First-principles data

1. BiLuBa2O6 in R-3: r2SCANh mean atomic volume 15 Å³ per atom
2. BaCu2S2 in Pnma, (210) surface, ending in S over S and Ba, from the bulk band edges: r2SCAN surface electron affinity χ 2.8 eV
3. AuGeSe in Pca21: r2SCAN minimum Ge–Se interatomic distance 2.47 angstrom, minimum Au–Ge interatomic distance 2.57 angstrom
4. ZnNi4La2Sb3 in P-4m2, Sb-121 Moessbauer spectrometry: r2SCAN ⟨δ⟩ relative to InSb 2.16 mm/s
5. Al4Sc4O11 in P1: HSE06 calculated direct band gap 2.73 eV
6. cristobalite-like GeSe2 in I-42d, Ge interstitial (Ge(i)): r2SCAN+rVV10 with HSE06 band edges (2+/0) transition level above the valence band 1.15 eV, (2+/0) transition level below the conduction band 1.22 eV, (0/−) acceptor level above the valence band 1.80 eV, (0/−) acceptor level below the conduction band 0.57 eV, (−/2−) double acceptor level above the valence band 1.81 eV, (−/2−) double acceptor level below the conduction band 0.56 eV
7. Im-3m W(111) on R-3c Cr2O3(0001): r2SCAN+rVV10 with HSE06 band edges (remark: this method failed a lab check: a barrier's change between two metals on one substrate) Schottky barrier Φn 1.75 eV, Schottky barrier Φp 2.80 eV
8. Zn4MgSe4Te in Cm, neutral Li interstitial (Li(i)), 30-atom cell, μi = μi(pure element): AM05 (remark: doubtful: it includes the strain energy of another functional's geometry) formation enthalpy 0.6 eV